{"formula": "tetragonal Mg3Ga9O16", "sg": "P-4m2", "xc": "DFT-r2SCAN", "cell volume V (28 atoms) [Å³]": 294.0}
{"formula": "tetragonal BaSrZnN2", "sg": "I4mm", "xc": "PET-OMat-S (machine-learned potential)", "cell volume V [Å³]": 214.6, "number of formula units Z": 2}
{"formula": "monoclinic ScLuO3", "sg": "C2/m", "xc": "DFT-PBE", "cell volume V (Z = 4) [Å³]": 248.2}
{"formula": "monoclinic InAg2AuO2", "sg": "P21/m", "xc": "SevenNet-0 (machine-learned potential)", "cell volume V (12 atoms) [Å³]": 221.2}
{"formula": "Ti7NiSi8", "sg": "Pm", "xc": "MACE-MPA-0 (machine-learned potential)", "cell volume V [Å³]": 231.0, "number of formula units Z": 1, "volume per atom [Å³]": 14.44}
{"formula": "β1-Cu3Al", "sg": "Fm-3m", "xc": "DFT-PBE", "cell volume V (16 atoms) [Å³]": 202.3}
{"formula": "monoclinic BaCuB2O5", "sg": "C2", "xc": "r2SCAN0", "cell volume V (Z = 2) [Å³]": 233.8}
{"formula": "beta-Mg3As2", "sg": "P-3m1", "xc": "MACE-MPA-0 (machine-learned potential)", "cell volume V [Å³]": 109.4, "number of formula units Z": 1}